First-principles data

Q: What does optB88-vdW give for Br1 Zr1 [R-3m, #166]?
A: The unit-cell volume (hexagonal axes, Z = 6) is 304.3 Å³.

Q: What does r2SCAN meta-GGA give for Mn2 Nb3 Zn1 [P4/mmm, #123]?
A: The cell volume V is 88.98 Å³ and the number of atoms in the cell is 6.

Q: What does HSE06 hybrid DFT give for Cl2 La2 O1 S3 Sn2 [Pm, #6]?
A: The volume of the unit cell is 299.5 Å³ and the number of formula units Z is 1.

Q: What does r2SCAN+rVV10 give for Ni3Au2CuSn6 [P-31m]?
A: The unit-cell volume (12 atoms) is 224.8 Å³ and the volume per atom is 18.73 Å³.

Q: What does PET-OMat-S (machine-learned potential) give for Hf1 N6 Nb5 [P-6m2, #187]?
A: The unit cell volume (12 atoms) is 132.5 Å³ and the volume per atom is 11.04 Å³.

Task: estimate the r2SCAN meta-GGA result for CaGeN2 [I-42d].
Answer: unit cell volume (16 atoms) 210.1 Å³ and volume per atom 13.13 Å³

Task: estimate the r2SCAN meta-GGA result for B1 MgSe.
Answer: conventional cell volume (8 atoms) 163.9 Å³

Q: What does rVV10 give for Al1 As1 B2 N2 [Cm, #8]?
A: The conventional cell volume (12 atoms) is 174.0 Å³.

Task: estimate the r2SCAN meta-GGA result for O3 Y2 [P-4m2, #115].
Answer: volume of the unit cell 78.21 Å³, number of formula units Z 1 and volume per atom 15.64 Å³

Task: estimate the DFT (PBEsol) result for Ga2 P1 Sb1 [R-3m, #166].
Answer: volume of the conventional unit cell (hexagonal axes) 236.2 Å³ and number of atoms in the cell 12

Q: What does r2SCAN+rVV10 give for Ta2Mo2S7Se [P3m1]?
A: The unit cell volume is 227.3 Å³ and the number of formula units Z is 1.

Q: What does r2SCAN meta-GGA give for H6 Pr10 Se15 [P63/m, #176]?
A: The conventional cell volume (62 atoms) is 1425 Å³.

Q: What does r2SCAN meta-GGA give for Al1 N2 W1 [P3m1, #156]?
A: The cell volume V is 88.94 Å³ and the number of atoms in the cell is 8.

Task: estimate the r2SCAN+SOC result for N2 Th1 Y1 [P4/mmm, #123].
Answer: cell volume 64.36 Å³ and number of formula units Z 1

Task: estimate the r2SCAN meta-GGA result for Ca4 Cu5 Sn3 [Cm, #8].
Answer: unit cell volume (24 atoms) 512.2 Å³

Q: What does r2SCAN meta-GGA give for Mo1 Pd4 [I4/mmm, #139]?
A: The cell volume is 149.5 Å³, the number of atoms in the cell is 10 and the volume per atom is 14.95 Å³.

Q: What does HISS give for Sc2YAl2N5 [R3m]?
A: The conventional cell volume (hexagonal axes, Z = 3) is 317.9 Å³.

Task: estimate the r2SCAN meta-GGA result for Al1 As1 Be1 Ca1 Si1 [P3m1, #156].
Answer: unit cell volume (5 atoms) 98.10 Å³

Task: estimate the r2SCAN meta-GGA result for BeSi4O9 [Ccc2].
Answer: conventional cell volume 696.1 Å³ and number of atoms in the cell 56

Q: What does DFT (PBEsol) give for As2 Br1 Cl1 Sr4 [P2/m, #10]?
A: The unit cell volume (8 atoms) is 249.3 Å³ and the volume per atom is 31.16 Å³.

Q: What does HSE06 hybrid DFT give for Pt2Cu2AsPS4 [Cm]?
A: The volume of the conventional unit cell is 340.0 Å³ and the number of formula units Z is 2.

Task: estimate the r2SCAN meta-GGA result for BaZnBr4 [Pnna].
Answer: cell volume 804.7 Å³, number of formula units Z 4 and volume per atom 33.53 Å³

Q: What does r2SCAN+U give for Na5Fe3O8 [P-1]?
A: The volume of the unit cell (Z = 1) is 173.1 Å³ and the volume per atom is 10.82 Å³.

Task: estimate the r2SCAN meta-GGA result for Na2HgCl4 [Pbam].
Answer: conventional cell volume 336.3 Å³ and number of atoms in the cell 14

Task: estimate the HISS+SOC result for Cd4 S1 Te3 [Amm2, #38].
Answer: cell volume V 514.1 Å³, number of atoms in the cell 16 and volume per atom 32.13 Å³

Task: estimate the PBEsol+D3(BJ) result for Al2 As2 Ga1 P1 [P3m1, #156].
Answer: conventional cell volume 130.7 Å³ and number of formula units Z 1

Task: estimate the r2SCAN meta-GGA result for Br1 Cl3 Na1 Rb1 Tl2 [Pm, #6].
Answer: conventional cell volume 263.4 Å³ and number of atoms in the cell 8

Q: What does r2SCAN+rVV10 give for CsIr2B2 [I4/mmm]?
A: The unit cell volume is 202.8 Å³ and the number of atoms in the cell is 10.

Q: What does PBE+D3(BJ) give for N2 Si1 Zn1 [P-6m2, #187]?
A: The unit cell volume is 46.11 Å³ and the number of atoms in the cell is 4.

Q: What does r2SCAN+U+rVV10 give for Sr2CuO2Br2 [I4/mmm]?
A: The volume of the unit cell (Z = 2) is 271.5 Å³.

Task: estimate the MACE-MPA-0 (machine-learned potential) result for Bi2Sb2As3P [Cm].
Answer: volume of the conventional unit cell 445.5 Å³ and number of formula units Z 2

Q: What does HSE06 hybrid DFT give for Mo2 Ni1 O7 [P-1, #2]?
A: The conventional cell volume (Z = 4) is 473.6 Å³.